At the r²SCAN+U level, NiTi11O24 (Cmmm) shows a total magnetic moment of 0.00 μB/formula unit.